Calculated properties

Within r²SCAN, ScCo2NiC in P4/mmm is found to have an electrons per atom (filled shells, Sc 3d) of 1.9, a band centre from the Fermi level (filled shells, Sc 3d) of -2.70 eV, an electrons per atom (filled shells, Co 3d) of 7.7, a band centre from the Fermi level (filled shells, Co 3d) of -2.63 eV, an electrons per atom (filled shells, Ni 3d) of 8.7 and a band centre from the Fermi level (filled shells, Ni 3d) of -2.63 eV.
Mg2Cu2SbAs in Pm was studied in r²SCAN, where its electrons per atom (filled shells, As 4s) equals 1.8, its band centre from the Fermi level (filled shells, As 4s) equals -11.69 eV, its electrons per atom (filled shells, As 4p) equals 4.5 and its band centre from the Fermi level (filled shells, As 4p) equals -3.82 eV.